DFT results

Ta2Mo2O11 in R-3m, holes | HSE06+SOC | maximum PF/τ at 300 K: 30 ×10¹⁰ W/(m K² s) | maximum PF/τ at 600 K: 37 ×10¹⁰ W/(m K² s) | maximum PF/τ at 900 K: 38 ×10¹⁰ W/(m K² s)
Ge3Te2Se in No. 156, n-type carriers | HSE06+SOC | maximum PF/τ at 600 K: 120 ×10¹⁰ W/(m K² s)
LaCoC2 in No. 9, n-type carriers | r²SCAN+SOC (remark: The undoped crystal's own electrons and holes change the coefficient by 10 μV/K or more up to 10²⁰ per cm³ at 300 K, up to 10²¹ at 600 K and up to 10²¹ at 900 K, and the second set's often at heavier doping and lower temperature too. Those values hang on the gap, and on giving electrons and holes the same relaxation time. r2SCAN usually makes a gap too narrow. HSE06 gives these bands a gap of 0.31 eV) | maximum PF/τ at 300 K: 18 ×10¹⁰ W/(m K² s) | maximum PF/τ at 600 K: 35 ×10¹⁰ W/(m K² s) | maximum PF/τ at 900 K: 29 ×10¹⁰ W/(m K² s)
Cu2HgSiSe4 in No. 121, n-type carriers | r²SCAN+SOC (remark: The undoped crystal's own electrons and holes change the coefficient by 10 μV/K or more up to 10¹⁸ per cm³ at 600 K and up to 10¹⁹ at 900 K, and the second set's often at heavier doping and lower temperature too. Those values hang on the gap, and on giving electrons and holes the same relaxation time. r2SCAN usually makes a gap too narrow. HSE06 gives these bands a gap of 0.88 eV) | maximum PF/τ at 300 K: 4.1 ×10¹⁰ W/(m K² s) | maximum PF/τ at 600 K: 14 ×10¹⁰ W/(m K² s) | maximum PF/τ at 900 K: 26 ×10¹⁰ W/(m K² s)